First-principles data

tetragonal cesium cadmium phosphide CsCdP (No. 129) by TM => unit cell volume 172.1 Å³, number of formula units Z 2